{"compound": "orthorhombic At2Li5N", "space_group": "Immm", "method": "r2SCAN meta-GGA", "mean Bader effective charge QB of Li [e]": 0.88, "mean Bader effective charge QB of N [e]": -2.51, "mean Bader effective charge QB of At [e]": -0.93}
{"compound": "monoclinic O8Pt3Zn2", "space_group": "C2/m", "method": "r2SCAN meta-GGA", "mean Bader effective charge QB of Zn [e]": 1.38, "mean Bader effective charge QB of Pt [e]": 1.61, "mean Bader effective charge QB of O [e]": -0.95}
{"compound": "V2MnNi9", "space_group": "P4/mmm", "method": "r2SCAN meta-GGA", "mean Bader effective charge QB of V [e]": 1.16, "mean Bader effective charge QB of Mn [e]": 0.71, "mean Bader effective charge QB of Ni [e]": -0.34}
{"compound": "cubic AuIrMg2", "space_group": "Fm-3m", "method": "r2SCAN meta-GGA", "mean Bader effective charge QB of Mg [e]": 1.62, "mean Bader effective charge QB of Ir [e]": -1.83, "mean Bader effective charge QB of Au [e]": -1.42}
{"compound": "SrMgSbBr", "space_group": "R-3m", "method": "r2SCAN+rVV10", "mean Bader effective charge QB of Sr [e]": 1.52, "mean Bader effective charge QB of Mg [e]": 1.56, "mean Bader effective charge QB of Sb [e]": -2.26, "mean Bader effective charge QB of Br [e]": -0.82}
{"compound": "orthorhombic RhSi3Sr2", "space_group": "Fmmm", "method": "r2SCAN meta-GGA", "mean Bader effective charge QB of Sr [e]": 1.39, "mean Bader effective charge QB of Rh [e]": -1.37, "mean Bader effective charge QB of Si [e]": -0.47}
{"compound": "tetragonal C9H20Br5N", "space_group": "I-4", "method": "r2SCAN+rVV10", "mean Bader effective charge QB of C [e]": 0.09, "mean Bader effective charge QB of H [e]": 0.05, "mean Bader effective charge QB of N [e]": -1.00, "mean Bader effective charge QB of Br [e]": -0.14}
{"compound": "tetragonal In2Pd9Y", "space_group": "P4/mmm", "method": "r2SCAN meta-GGA", "mean Bader effective charge QB of Y [e]": 1.73, "mean Bader effective charge QB of Pd [e]": -0.38, "mean Bader effective charge QB of In [e]": 0.84}